First-principles data

At the r2SCAN+rVV10 level, Ag3SiSe4 [Pmn2_1] shows a g(E_F) of 0.58 per eV per atom.
At the r²SCAN level, intermetallic Ca2ScNi9 [R-3m] shows a g(E_F) of 0.65 per eV per atom.
According to r2SCAN+rVV10, AgTa2S4 (silver tantalum sulfide) [P3m1] has a g(E_F) of 0.35 per eV per atom.
According to r²SCAN, NdRe4Si2 (neodymium rhenium silicide) [Pnnm] has a g(E_F) of 0.40 per eV per atom.